DFT results

According to MACE-MPA-0 (machine-learned potential), Al1 N3 Sc2 (C2/m, monoclinic) has a unit cell volume (Z = 4) of 254.5 Å³ and a volume per atom of 10.60 Å³.